[DFT-r2SCAN] AuTi4N3 (P63/mmc, hexagonal): electrons per atom (filled shells, Au 5d) = 9.6, band centre from the Fermi level (filled shells, Au 5d) = -4.99 eV, electrons per atom (filled shells, Ti 3d) = 2.6, band centre from the Fermi level (filled shells, Ti 3d) = -3.30 eV, electrons per atom (filled shells, N 2p) = 4.2, band centre from the Fermi level (filled shells, N 2p) = -5.61 eV
[DFT-r2SCAN] Au6Zn12Ga (R-3, rhombohedral): nearest neighbours (Zn–Zn) = 2.56 Å, nearest neighbours (Au–Zn) = 2.60 Å, nearest neighbours (Au–Ga) = 2.69 Å
[r2SCAN+rVV10] CaO(100) (Fm-3m)/AlAs(110) (F-43m) interface: work of separation = 0.754 J/m², shortest distance across = 1.83 Å, interface dipole = -2.88 eV
[DFT-r2SCAN] Rb2AcF5 (Cmcm): density = 4.89 g/cm³, energy above competing phases = 96 meV/atom, cohesive energy = 4.83 eV/atom